Compound, Symmetry, Theory, Result
SrCaGe3, Cmcm, DFT (r2SCAN), mean Bader basin volume (Sr) 20.3 Å³; mean Bader basin volume (Ca) 15.1 Å³; mean Bader basin volume (Ge) 30.7 Å³
Ag8 Y1(110), "I4/mmm, No. 139", DFT (r2SCAN), work function 4.09 eV